DFT results

monoclinic osmium digermanide (space group C2/m, #12) by r2SCAN+SOC (remark: The undoped crystal's own electrons and holes change the coefficient by 10 μV/K or more up to 10²⁰ per cm³ at 300 K, up to 10²⁰ at 600 K and up to 10²¹ at 900 K, and the second set's often at heavier doping and lower temperature too. Those values hang on the overlap, and on giving electrons and holes the same relaxation time. HSE06 gives these bands a gap of 0.22 eV) => undoped conductivity over relaxation time (third, 300 K) 3.1 ×10¹⁸ per Ω m s, undoped conductivity over relaxation time (third, 600 K) 6.5 ×10¹⁸ per Ω m s, undoped conductivity over relaxation time (third, 900 K) 11 ×10¹⁸ per Ω m s
Ca2Zn2P3 (space group C2/m) by r2SCAN+SOC (remark: The undoped crystal's own electrons and holes change the coefficient by 10 μV/K or more up to 10¹⁸ per cm³ at 600 K and up to 10¹⁹ at 900 K, and the second set's often at heavier doping and lower temperature too. Those values hang on the gap, and on giving electrons and holes the same relaxation time. r2SCAN usually makes a gap too narrow. HSE06 gives these bands a gap of 0.98 eV) => undoped conductivity over relaxation time (best conducting, 300 K) 8.4e-05 ×10¹⁸ per Ω m s, undoped conductivity over relaxation time (best conducting, 600 K) 0.064 ×10¹⁸ per Ω m s, undoped conductivity over relaxation time (best conducting, 900 K) 0.69 ×10¹⁸ per Ω m s, undoped conductivity over relaxation time (second, 300 K) 2.4e-05 ×10¹⁸ per Ω m s, undoped conductivity over relaxation time (second, 600 K) 0.019 ×10¹⁸ per Ω m s, undoped conductivity over relaxation time (second, 900 K) 0.20 ×10¹⁸ per Ω m s
InRhO3 perovskite by r2SCAN+SOC (remark: The undoped crystal's own electrons and holes change the coefficient by 10 μV/K or more up to 10¹⁹ per cm³ at 900 K, and the second set's often at heavier doping and lower temperature too. Those values, of which some even have their sign reversed, hang on the gap, and on giving electrons and holes the same relaxation time. r2SCAN usually makes a gap too narrow. HSE06 gives these bands a gap of 2.17 eV) => undoped conductivity over relaxation time (a, 600 K) 0.00074 ×10¹⁸ per Ω m s, undoped conductivity over relaxation time (a, 900 K) 0.029 ×10¹⁸ per Ω m s, undoped conductivity over relaxation time (b, 600 K) 0.0016 ×10¹⁸ per Ω m s, undoped conductivity over relaxation time (b, 900 K) 0.073 ×10¹⁸ per Ω m s, undoped conductivity over relaxation time (c, 600 K) 0.0010 ×10¹⁸ per Ω m s, undoped conductivity over relaxation time (c, 900 K) 0.043 ×10¹⁸ per Ω m s
MgCu2-type BaPd2 by HSE06+SOC => undoped conductivity over relaxation time (300 K) 86 ×10¹⁸ per Ω m s, undoped conductivity over relaxation time (600 K) 88 ×10¹⁸ per Ω m s, undoped conductivity over relaxation time (900 K) 92 ×10¹⁸ per Ω m s